InBNSb (R3m) by PET-OMAD-S (machine-learned potential) -> lowest optical phonon at the zone centre (negative if imaginary) 82.21 cm⁻¹, mean linear thermal expansion coefficient at 300 K 7.965 10⁻⁶/K, thermal expansion coefficient across the c axis at 300 K 7.830 10⁻⁶/K, thermal expansion coefficient along the c axis at 300 K 8.234 10⁻⁶/K, mean Grüneisen parameter at 300 K 1.206, heat capacity at constant pressure at 300 K 78.24 J/(mol K)
nickeline (nickel monoarsenide) (NiAs) by PBEsol -> entropy at 298.15 K 66.62 J/(mol K); vs lab value: standard entropy 45.4 J/(mol K) (298.15 K)
IrRh (P4/mmm) by PET-OMAD-S (machine-learned potential) -> mean linear thermal expansion coefficient at 300 K 6.495 10⁻⁶/K, mean Grüneisen parameter at 300 K 2.285, heat capacity at constant pressure at 300 K 47.90 J/(mol K), entropy at 298.15 K 64.24 J/(mol K)
L21 ScPd$_{2}$Al by PET-OMAD-S (machine-learned potential) -> lowest optical phonon at the zone centre (negative if imaginary) 95.68 cm⁻¹, mean linear thermal expansion coefficient at 300 K 14.18 10⁻⁶/K, mean Grüneisen parameter at 300 K 2.270, heat capacity at constant pressure at 300 K 96.68 J/(mol K), entropy at 298.15 K 141.96 J/(mol K)
Zr$_{3}$As$_{2}$ (Pnma) by PBEsol, quasi-harmonic to first order, at constant pressure, with the electrons' part, if any -> heat capacity at constant pressure at 300 K by PBEsol 120.0 J/(mol K)
alpha-elemental tin (Sn) (Fd-3m) by PET-OMAD-S (machine-learned potential) -> heat capacity at constant pressure at 300 K 24.20 J/(mol K), entropy at 298.15 K 45.30 J/(mol K); vs lab value: heat capacity 6.16 cal/(mol K) (α (grey tin)), standard entropy 44.8 J/(mol K) (gray, diamond, 298 K, third-law calorimetry)
KNaTe (P4/nmm) by PET-OMAD-S (machine-learned potential) -> entropy at 298.15 K 136.17 J/(mol K)
GaBP$_{2}$ (P3m1) by PBEsol -> lowest optical phonon at the zone centre (negative if imaginary) 115.0 cm⁻¹, mean linear thermal expansion coefficient at 300 K 4.137 10⁻⁶/K, thermal expansion coefficient across the c axis at 300 K 4.504 10⁻⁶/K, thermal expansion coefficient along the c axis at 300 K 3.404 10⁻⁶/K, mean Grüneisen parameter at 300 K 0.669, heat capacity at constant pressure at 300 K 77.04 J/(mol K)